First-principles data

SeOF2 (P2_1/m) by r2SCAN+D3(BJ) (remark: doubtful) → cell volume 125.8 Å³, number of atoms in the cell 8, volume per atom 15.73 Å³
Cd5MgS6 (P31m) by GGA-PBEsol → cell volume (12 atoms) 292.9 Å³